Calculated properties

FePt<sub>2</sub>Sb [I4/mmm] was studied in r²SCAN, where its volume of the unit cell (8 atoms) equals 128.6 Å³. Within r²SCAN, Pd5GaP [P4/mmm] is found to have a unit cell volume of 103.3 Å³, a number of atoms in the cell of 7 and a volume per atom of 14.75 Å³. Cs<sub>2</sub>SnP<sub>2</sub>Se<sub>6</sub> [P2<sub>1</sub>/c] was studied in B3LYP (remark: it relaxed far from the starting structure), where its cell volume (Z = 4) equals 1730 Å³. Within r²SCAN, NaMnFeS3 [P21/m] is found to have a unit cell volume of 245.3 Å³ and a number of formula units Z of 2. Within r²SCAN, Dy<sub>2</sub>InGe<sub>2</sub> [P4/mbm] is found to have a unit cell volume of 225.2 Å³ and a number of formula units Z of 2. Within r2SCAN+SOC, Cu3Ti-type Cu<sub>3</sub>Sn is found to have a unit cell volume of 112.2 Å³, a number of atoms in the cell of 8 and a volume per atom of 14.02 Å³. ZnZr<sub>2</sub>NiIn [Cmmm] was studied in GGA-PBE, where its unit-cell volume (20 atoms) equals 367.0 Å³. U<sub>2</sub>Ru<sub>2</sub>Ga [P4/mbm] was studied in PET-OMat-S (machine-learned potential), where its unit-cell volume (10 atoms) equals 189.4 Å³ and its volume per atom equals 18.94 Å³. LaScTaNbO8 [P2] was studied in MACE-MPA-0 (machine-learned potential), where its volume of the conventional unit cell equals 158.2 Å³, its number of formula units Z equals 1 and its volume per atom equals 13.18 Å³. Within r²SCAN, LaIrIn<sub>3</sub> [Pnma] is found to have a unit cell volume of 483.0 Å³ and a number of atoms in the cell of 20. Within r²SCAN, Sr<sub>7</sub>Au<sub>3</sub> [P6<sub>3</sub>mc] is found to have a volume of the unit cell of 770.6 Å³ and a number of atoms in the cell of 20. CdHgTe2 [P3m1] was studied in r²SCAN, where its unit-cell volume (4 atoms) equals 141.6 Å³ and its volume per atom equals 35.41 Å³.